DFT results

Calculations on Li$_2$SrTl (Fm-3m, cubic) with DFT-r2SCAN yield a total magnetic moment per atom of 0.00 Bohr magnetons per atom.

Calculations on CsLiMoO4 (R3) with r²SCAN+rVV10 yield a total magnetic moment per atom of 0.00 Bohr magnetons per atom.

Calculations on low-temperature monoclinic BiPO$_4$ with DFT-r2SCAN yield a total magnetic moment per atom of 0.00 Bohr magnetons per atom.

With RPBE, we obtain for VZrTiN$_3$ (I4mm, tetragonal) (on the lattice of HfZrTiN3) a total magnetic moment per atom of 0.26 Bohr magnetons per atom.